First-principles data

Within r2SCAN, Ga2 Pd1 Pt1 Sr1 [P4/nmm, No. 129] is found to have a number of 4p electrons per gallium atom in filled states of 2.2 and an occupied Ga 4p band center relative to the Fermi level of -3.03 eV.
Within r2SCAN, AcCdSbO [P4/nmm] is found to have a closest Ac–O contact distance of 2.52 Å and a closest Cd–Sb contact distance of 2.91 Å.
BaSm2PdO5 [P4/mbm] was studied in r2SCAN, where its closest Pd–O contact distance equals 2.00 Å, its closest Sm–O contact distance equals 2.28 Å and its closest Ba–O contact distance equals 2.95 Å.
(NH4)2FeF5·H2O [Pbcn] was studied in r²SCAN+U+rVV10, where its distance to the convex hull equals 0.0 meV per atom and its mass per unit volume equals 2.07 g/cc.
Within r²SCAN+rVV10 shifted to the HSE06 gap, Cl3 Cs2 Cu1 F1 [Immm, No. 71] is found to have a calculated absorption edge offset above Eg of 0.08 eV, a lowest photon energy with direct absorption coefficient α_dir ≥ 10 μm⁻¹ of 3.04 eV, an α_direct at λ = 589 nm of 0.00 per μm and a η_max of an ideal 0.5 μm thick solar cell (direct transitions only) of 4.4 %.
Pt1 Ta2 [I4/mcm, No. 140] was studied in PET-OMat-S (machine-learned potential), where its average volume per atom equals 17.7 Å³ per atom.
Within r²SCAN+rVV10, the (100) surface of La6Ir2TeSe3 [C2/m] (ending in La over TeSe and, on the other side, ending in Se over Ir) is found to have a mean surface energy γ of 0.69 J m-2 and a mean surface stress (fxx + fyy)/2 (tension positive) of 1.1 N/m.
Within r2SCAN, Ge1 O6 Se1 Sr1 [P312, No. 149] (remark: without LO-TO splitting) is found to have a highest Γ-point phonon frequency of 738 cm^-1.
Within r2SCAN, Ge4 Rh2 Ru1 [C2/m, No. 12] (remark: metallic, and in good metals electrons carry most of the heat) is found to have a ratio of bulk to shear moduli (K/G) of 2.01, a longitudinal sound velocity of 5.01 km/s, a transverse elastic wave velocity vt of 2.74 km/s, an average sound speed v_avg of 3.05 km/s, a characteristic Debye temperature Θ of 354 K and a minimum lattice thermal conductivity of 0.89 W m-1 K-1.
Within r²SCAN+rVV10, Hg1 K1 Sb1 [P6_3/mmc, No. 194] is found to have a size of the Sb NMR quadrupolar coupling CQ of 454 MHz and a Sb NQR frequency ν_NQR (highest line) of 136 MHz.
Br6 K3 Pa1 [P2_1/c, No. 14] was studied in r²SCAN+rVV10, where its electron effective mass me* along the b direction equals 2.0 m0, its effective mass mn* for electrons 16° away from the c axis equals 2.1 m0 and its me* at 16° from the (100) plane normal equals 2.6 m0.
Ta4TiPt3 [Cmmm] was studied in PBEsol, where its average volume per atom equals 16.2 Å³ per atom.
Sr_Rb in Rb2 S4 Sr1 Th1 [P2/m, No. 10] (site 1e at 0.5 0.5 0) was studied in r²SCAN+rVV10 with HSE06 band edges (remark: further charges may be stable), where its zero-phonon line for hole capture in charge state 0 equals 2.94 eV, its E_rel (h⁺ capture at q = 0) equals 0.43 eV, its mean phonon energy ħω for hole capture at q = 0 equals 27 meV, its lower limit of the Huang-Rhys parameter for hole capture at q = 0 equals 16.0, its crossing-point barrier for nonradiative multiphonon hole capture by the center in charge state 0 equals 3.63 eV and its free-to-bound emission peak (radiative hole capture, initial q = 0) equals 2.51 eV.
Within an optimally tuned hybrid with spin-orbit coupling, As2 Hf1 O7 [P2_1, No. 4] is found to have a calculated energy gap of 7.75 eV.
Within r2SCAN, SrMg6Zn3 [P21/m] is found to have an elastic stiffness constant C44 of 26.5 GPa, an elastic stiffness constant C55 of 18.2 GPa, an elastic stiffness constant C66 of 34.5 GPa, an elastic stiffness constant C15 of -12.8 GPa, an elastic stiffness constant C25 of 3.2 GPa and an elastic stiffness constant C35 of 7.8 GPa.
Within r2SCAN, the ilmenite-type CdSnO3 (0001) surface (Cd-terminated, with 3 O beneath, from the bulk band edges) is found to have a surface ionization potential (IP) of 6.41 eV.
Within r2SCAN, W5B21 [P63/m] is found to have a bulk modulus B0 of 294 GPa.
Fe1 Ni5 Si1 [P4/mmm, No. 123] was studied in r2SCAN (remark: the magnetic order is undecided), where its site magnetic moment (max.) equals 3.28 μB, its saturation magnetic polarisation Js equals 0.72 T, its abs(P(EF)) equals 35 % and its energy of the lowest non-ferromagnetic order relative to the ferromagnetic state equals 2.1 meV per magnetic atom.
Within r²SCAN+U, O3 Ti2 [C2/m, No. 12] is found to have an electron DOS mass mde of 2.6 m0, a conduction band effective density of states Nc at 300 K of 1e+20 per cm³, a splitting between the lowest CB and the next like-spin CB of 0.39 eV, a hole eff. mass of 15 m0, a m*_DOS,h of 16 m0 and an effective DOS Nv (T = 300 K) of 1.6e+21 per cm³.
Within r²SCAN + SOC, electrons in Ca2MgAl2Si3O12 [P1] is found to have a Seebeck coefficient at 600 K and a carrier concentration of 1e+18 cm⁻³ of -483 μV/K, a Seebeck coefficient at 600 K and a carrier concentration of 1e+19 cm⁻³ of -288 μV/K and a Seebeck coefficient at 600 K and a carrier concentration of 1e+20 cm⁻³ of -116 μV/K.
Experiment gives CuHgSI (orthorhombic, low-temperature) a density of 6.71 g/cm³. Within r²SCAN+rVV10, CuHgSI [Pna21] is found to have a distance to the convex hull of 19 meV per atom, an E_coh of 2.62 eV/atom, a mass per unit volume of 6.81 g/cc and a ΔEf with SOC of -0.271 eV/atom.
C2 Co1 Hg1 O6 [R-3, No. 148] was studied in r²SCAN+U, where its mean net atomic charge of Hg from Bader analysis equals 1.23 e, its mean net atomic charge of Co from Bader analysis equals 1.51 e, its mean net atomic charge of C from Bader analysis equals 2.37 e and its mean net atomic charge of O from Bader analysis equals -1.25 e.
Within evGW0, La2 O5 Re1 [I4/m, No. 87] is found to have a calculated energy gap of 2.62 eV.
Within r2SCAN, the B2 Mg2 Rh5 Ti1 (210) surface [P4/mbm, No. 127] (terminated by RhB2 (out of Rh2B2), with Rh beneath and, on the other side, terminated by Rh (out of Rh2B2), with Mg, Mg, TiRh3, Mg, Mg, Rh2B2 and Rh beneath) is found to have a mean surface energy γ of 2.21 J m-2 and a mean surface stress (fxx + fyy)/2 (tension positive) of 0.7 N/m.